ordered Cs0.5Rb0.5S (Imm2) by SevenNet-0 (machine-learned potential) -> lowest optical phonon frequency at Γ (imaginary shown as negative) 60.21 cm⁻¹
MgSnBi2 (P4/mmm) by PET-OMat-S (machine-learned potential) -> lowest optical phonon frequency at Γ (imaginary shown as negative) 29.52 cm⁻¹
BaB2HfO6 (R-3), ε_[11-20] = -1%, uniaxial by MACE-MPA-0+D3(BJ) (machine-learned potential) -> lowest optical phonon frequency at Γ (imaginary shown as negative) 72.60 cm⁻¹
YAgNiB2C (I-4m2) by GGA-PBEsol -> lowest optical phonon frequency at Γ (imaginary shown as negative) 112.8 cm⁻¹, ab-plane electron-phonon resistivity at 300 K 33.22 μΩ cm, c-axis resistivity due to electron-phonon scattering at 300 K 43.65 μΩ cm, λ 0.759, conduction-electron mean free path at 300 K 3.415 nm
NiAs-type BaO (P63/mmc), -3% biaxial strain in the (11-20) plane by HSE06 hybrid DFT -> lowest optical phonon frequency at Γ (imaginary shown as negative) 83.73 cm⁻¹
Ti2RuSi2 (Immm), +1.6% (001) biaxial strain by r2SCAN meta-GGA -> lowest optical phonon frequency at Γ (imaginary shown as negative) 148.4 cm⁻¹
NiAg5 (Cmmm) by EAM (force field) -> lowest optical phonon frequency at Γ (imaginary shown as negative) 97.12 cm⁻¹
ScGaAl2N4 (P4mm), at 6 GPa by GGA-PBEsol -> lowest optical phonon frequency at Γ (imaginary shown as negative) 157.3 cm⁻¹, direction-averaged lattice contribution to the thermal conductivity at 300 K 11.64 W/m·K, lattice thermal conductivity perpendicular to the c axis at 300 K 12.94 W/m·K, lattice thermal conductivity κ_L along c at 300 K 9.042 W/m·K, direction-averaged lattice contribution to the thermal conductivity at 300 K with every element isotopically pure 11.66 W/m·K
KNaLiP (R3m) by MACE-MPA-0 (machine-learned potential) -> lowest optical phonon frequency at Γ (imaginary shown as negative) 88.66 cm⁻¹
Au5Ni (P4/mmm), on the lattice of Pt5Ni by HSE06 hybrid DFT -> lowest optical phonon frequency at Γ (imaginary shown as negative) 54.45 cm⁻¹
LuSeO3F (P21/m) by GGA-PBEsol -> lowest optical phonon frequency at Γ (imaginary shown as negative) 47.05 cm⁻¹
Al2Cu2S2TeSe (Cm) by r2SCAN meta-GGA -> lowest optical phonon frequency at Γ (imaginary shown as negative) 51.54 cm⁻¹
ZrTi2SSe5 (P3m1) by rVV10 -> lowest optical phonon frequency at Γ (imaginary shown as negative) 23.91 cm⁻¹
Mn3Ge (I4/mmm), +1% biaxial strain in the (100) plane, other dimensions held by r2SCAN meta-GGA (remark: not the ground state) -> lowest optical phonon frequency at Γ (imaginary shown as negative) 197.7 cm⁻¹
Pb2Sn2SSe3 (Pmm2), ε_[010] = -0.75%, uniaxial by r2SCAN meta-GGA -> lowest optical phonon frequency at Γ (imaginary shown as negative) -106.3 cm⁻¹
TiTa2Nb3 (P4/mmm), under uniaxial strain of +3% in the [110] direction, other dimensions fixed by HSE06 hybrid DFT -> lowest optical phonon frequency at Γ (imaginary shown as negative) 37.12 cm⁻¹
SiGe (P21), -2% uniaxial strain along [100] by GGA-PBEsol -> lowest optical phonon frequency at Γ (imaginary shown as negative) 61.65 cm⁻¹, average high-frequency dielectric constant 28.81, static refractive index n(0) averaged over directions 5.368
MoPt2 (Immm), ε_[010] = -2%, uniaxial by MEAM (force field) -> lowest optical phonon frequency at Γ (imaginary shown as negative) 94.45 cm⁻¹
CaYPt2 (P4/mmm), under uniaxial strain of +1.5% in the [001] direction, other dimensions fixed by HSE06 hybrid DFT -> lowest optical phonon frequency at Γ (imaginary shown as negative) 67.99 cm⁻¹
RbCsO (F-43m) by DFT-LDA -> lowest optical phonon frequency at Γ (imaginary shown as negative) 109.6 cm⁻¹
B2AsN (P-4m2), at 8 GPa by r2SCAN meta-GGA -> lowest optical phonon frequency at Γ (imaginary shown as negative) 330.2 cm⁻¹
β1-Cu3Al (Fm-3m), ε_[001] = +2%, uniaxial by DFT-LDA -> lowest optical phonon frequency at Γ (imaginary shown as negative) 163.6 cm⁻¹
BaAu2Ga2 (I4/mmm) by HSE12 -> lowest optical phonon frequency at Γ (imaginary shown as negative) 55.91 cm⁻¹
Pt3Al (Pm-3m), -3.6% (001) biaxial strain, out-of-plane dimension fixed by PET-OMAD-S (machine-learned potential) -> lowest optical phonon frequency at Γ (imaginary shown as negative) 127.6 cm⁻¹